Simulation summary

When ScGa<sub>4</sub>InN<sub>6</sub> (space group No. 25) is calculated with MACE-MPA-0 (machine-learned potential), the cell volume V is 153.0 Å³, the number of formula units Z is 1 and the volume per atom is 12.75 Å³. We ran r²SCAN+rVV10 on NbTlTeO<sub>5</sub> (space group No. 9) and found that its volume of the unit cell is 507.5 Å³, its number of atoms in the cell is 32 and its volume per atom is 15.86 Å³. We ran DFT (r2SCAN) on half-Heusler TaFeSb (space group F-43m) and found that its volume of the conventional unit cell (Z = 4) is 207.5 Å³. When CoMnGe (space group No. 194) is calculated with PET-OMat-S (machine-learned potential), the unit cell volume (6 atoms) is 73.84 Å³. We ran r²SCAN+rVV10 on NaTlCd2Cl6 (space group C2/c) and found that its conventional cell volume (40 atoms) is 1142 Å³. When PbCuLa<sub>3</sub>S<sub>7</sub> (space group No. 173) is calculated with DFT (r2SCAN), the volume of the unit cell is 578.2 Å³ and the number of formula units Z is 2. When rhombohedral WLaN<sub>3</sub> is calculated with DFT (r2SCAN), the unit cell volume (hexagonal axes) is 389.1 Å³ and the number of formula units Z is 6. When InLi<sub>3</sub>Ge<sub>2</sub> (space group No. 141) is calculated with DFT (r2SCAN), the cell volume V (24 atoms) is 410.4 Å³. When orthorhombic BaF<sub>2</sub> is calculated with DFT-PBE, the cell volume is 224.7 Å³, the number of atoms in the cell is 12 and the volume per atom is 18.72 Å³. When Sc<sub>4</sub>Te<sub>4</sub>Se (space group No. 2) is calculated with DFT (r2SCAN), the unit cell volume (Z = 1) is 239.2 Å³ and the volume per atom is 26.57 Å³. We ran r²SCAN+rVV10 on MoO<sub>5</sub>P (space group No. 85) and found that its unit cell volume (Z = 2) is 159.0 Å³. We ran rev-vdW-DF2 on Pt<sub>2</sub>HfSe<sub>4</sub>Te<sub>2</sub> (space group No. 8) and found that its cell volume (18 atoms) is 435.0 Å³ and its volume per atom is 24.17 Å³. We ran DFT (r2SCAN) on PdSi<sub>9</sub> (space group No. 166) and found that its unit-cell volume (hexagonal axes) is 2358 Å³ and its number of atoms in the cell is 120. When RbLa2C6O6N6Cl (space group P63/m) is calculated with DFT (r2SCAN), the cell volume V (44 atoms) is 585.6 Å³. We ran DFT-PBEsol on MgO (space group Fm-3m) and found that its volume of the unit cell (Z = 4) is 74.60 Å³. We ran DFT (LDA) on K5AgS3 (space group P-62m) and found that its unit cell volume (Z = 1) is 270.7 Å³.